{"formula": "trigonal Bi4GaSe7", "sg": "P-3m1, #164", "xc": "GFN1-xTB (tight binding)", "volume [Å³/atom]": 24.9}
{"formula": "tetragonal La2BaSe4", "sg": "I-42d, #122", "xc": "HSE06", "volume [Å³/atom]": 28.5}